[rVV10] HfZrS2Se2 (Pm): cell volume V (6 atoms) = 146.4 Å³
[r2SCAN+rVV10] Cs3NaSb2 (C2/c, monoclinic): unit cell volume = 1017 Å³, number of formula units Z = 4, volume per atom = 42.39 Å³